compound	symmetry	method	CIELAB lightness L*	a*	CIELAB b* (+ yellow, − blue)	C* (CIELAB color)
Nb4C2BiS	P-6m2	r2SCAN meta-GGA	81	-1	10	10